- La8SbAs3Te4 (space group R-3m): r2SCAN+rVV10 band centre from the Fermi level (filled shells, Sb 5p) -2.42 eV, electrons per atom (filled shells, As 4s) 1.5, band centre from the Fermi level (filled shells, As 4s) -10.59 eV, electrons per atom (filled shells, As 4p) 3.8, band centre from the Fermi level (filled shells, As 4p) -2.61 eV, electrons per atom (filled shells, Te 5s) 1.6
- Sn2Cd2Sb3As (space group C2): r2SCAN+rVV10 band centre from the Fermi level (filled shells, As 4p) -2.90 eV
- Bi3GaHf2 (space group P-4m2): r²SCAN band centre from the Fermi level (filled shells, Bi 6s) -11.06 eV, electrons per atom (filled shells, Bi 6p) 3.3, band centre from the Fermi level (filled shells, Bi 6p) -2.83 eV
- Bi3Pb3Ce2 (space group Pmmm): r2SCAN+rVV10 band centre from the Fermi level (filled shells, Pb 6p) -2.60 eV, electrons per atom (filled shells, Bi 6s) 1.7, band centre from the Fermi level (filled shells, Bi 6s) -10.93 eV, electrons per atom (filled shells, Bi 6p) 3.2, band centre from the Fermi level (filled shells, Bi 6p) -2.63 eV
- ThAsS (space group P4/nmm): r²SCAN band centre from the Fermi level (filled shells, As 4p) -3.57 eV, electrons per atom (filled shells, S 3p) 4.5, band centre from the Fermi level (filled shells, S 3p) -4.80 eV
- IrSn3S8 (space group R-3m): r2SCAN+rVV10 band centre from the Fermi level (filled shells, S 3p) -2.52 eV
- Ba2GaGeAs (space group Pmmn): r2SCAN+rVV10 band centre from the Fermi level (filled shells, Ge 4s) -7.77 eV, electrons per atom (filled shells, Ge 4p) 3.5, band centre from the Fermi level (filled shells, Ge 4p) -1.60 eV, electrons per atom (filled shells, As 4s) 1.7, band centre from the Fermi level (filled shells, As 4s) -9.95 eV, electrons per atom (filled shells, As 4p) 4.6